DFT-PBEsol gives willemite-II Si3N4 (space group I-43d) a unit cell volume of 271.3 Å³ and a number of formula units Z of 4. revTPSS gives C15 HfCo2 (space group No. 227) a unit cell volume of 313.4 Å³, a number of formula units Z of 8 and a volume per atom of 13.06 Å³. HISS gives CaRhNiSi2 (space group No. 119) a unit cell volume of 155.6 Å³ and a number of formula units Z of 2. DFT-r2SCAN gives MgCdZn4Te6 (space group No. 25) a unit cell volume of 365.7 Å³ and a number of atoms in the cell of 12. AM05 gives PbSiO4 (space group No. 17) a unit cell volume of 222.8 Å³ and a number of formula units Z of 2. DFT-r2SCAN gives HfTaC2 (space group R-3m) a unit cell volume (hexagonal axes) of 140.8 Å³, a number of formula units Z of 3 and a volume per atom of 11.73 Å³. DFT-PBE gives KLi2AlF6 (space group No. 12) a unit cell volume of 279.8 Å³ and a number of formula units Z of 2. DFT-PBE gives TiVO4 (space group C2/c) a unit cell volume (48 atoms) of 497.1 Å³ and a volume per atom of 10.36 Å³. DFT-PBE predicts that beta-nickel monoaluminide has a unit cell volume (2 atoms) of 24.22 Å³ and a volume per atom of 12.11 Å³. DFT-PBE predicts that L12 AgPd3 has a unit cell volume (4 atoms) of 63.53 Å³. SG4 predicts that Mg2La3Ga (space group No. 65) has a unit cell volume (Z = 2) of 339.6 Å³. PET-OMat-S (machine-learned potential) predicts that Ni5Cu (space group P4/mmm) has a unit cell volume (Z = 1) of 65.48 Å³ and a volume per atom of 10.91 Å³. PBEsol+D3(BJ) gives CNH6F (space group No. 160) a unit cell volume (hexagonal axes) of 216.4 Å³ and a number of formula units Z of 3. DFT-r2SCAN predicts that CdAlInS2Te2 (space group No. 5) has a unit cell volume of 415.4 Å³ and a number of atoms in the cell of 14. DFT-PBEsol predicts that MoCrSb4 (space group No. 10) has a unit cell volume of 134.8 Å³, a number of formula units Z of 1 and a volume per atom of 22.47 Å³. DFT-PBEsol predicts that Sc4In2GaAlN8 (space group No. 8) has a unit cell volume of 351.3 Å³ and a number of formula units Z of 2.